Computed values

- InPdTb (P-62m, No. 189): r2SCAN unit cell volume 196.1 Å³, number of formula units Z 3, volume per atom 21.79 Å³
- CuPd<sub>3</sub> (I4/mmm, No. 139): r2SCAN+SOC unit cell volume 113.2 Å³, number of formula units Z 2
- Ag2Al (C2/m): PET-MAD-S 1.6 (machine-learned potential) cell volume 198.6 Å³, number of atoms in the cell 12
- Ga<sub>3</sub>Co<sub>4</sub>Ti (Pmmm, No. 47): PBEsol volume of the unit cell 94.64 Å³, number of formula units Z 1, volume per atom 11.83 Å³
- AlLaCaS<sub>4</sub> (P2<sub>1</sub>/m, No. 11): r2SCAN unit cell volume 329.7 Å³, number of atoms in the cell 14
- SrPb3Ga4O10 (P1): SevenNet-0 (machine-learned potential) cell volume (18 atoms) 253.4 Å³, volume per atom 14.08 Å³
- GaBNAs (P-6m2, No. 187): PBE+D3(BJ) unit cell volume (Z = 1) 63.72 Å³, volume per atom 15.93 Å³
- matlockite-type BaFCl (P4/nmm): PET-OMat-S (machine-learned potential) volume of the conventional unit cell (6 atoms) 145.9 Å³, volume per atom 24.32 Å³
- Na<sub>2</sub>HfO<sub>6</sub>H<sub>6</sub> (R-3, No. 148): r2SCAN+rVV10 unit cell volume (hexagonal axes) 423.9 Å³, number of atoms in the cell 45
- Pt<sub>2</sub>TiS<sub>2</sub>Se<sub>4</sub> (P3m1, No. 156): rVV10 unit-cell volume 194.2 Å³, number of formula units Z 1
- Zr3B4C (R-3m): r2SCAN volume of the conventional unit cell (hexagonal axes) 527.5 Å³, number of formula units Z 6, volume per atom 10.99 Å³
- Mg<sub>4</sub>YbSrSb<sub>4</sub> (P2/m, No. 10): PET-OMat-S (machine-learned potential) conventional cell volume (10 atoms) 287.4 Å³
- Pd<sub>2</sub>La<sub>2</sub>Si (Immm, No. 71): r2SCAN+SOC unit cell volume 223.0 Å³, number of formula units Z 2
- ZnDy<sub>4</sub>S<sub>2</sub> (Cmcm, No. 63): r2SCAN unit-cell volume (Z = 4) 667.5 Å³, volume per atom 23.84 Å³
- AuNa (Fm-3m, No. 225): optPBE-vdW unit-cell volume 217.8 Å³, number of formula units Z 4
- TaWMoCo5 (Amm2): r2SCAN (remark: doubtful) cell volume (16 atoms) 200.4 Å³, volume per atom 12.53 Å³